Simulation summary

crystal  symmetry  theory  mean bond length between the Se site and its 2 nearest neighbours [angstrom]
C18H10Se2  P21/c  r2SCAN+D3(BJ)  1.887